First-principles data

Ge4Pt2Rh (C2/m, monoclinic) by GGA-PBEsol => unit cell volume 231.4 Å³, number of atoms in the cell 14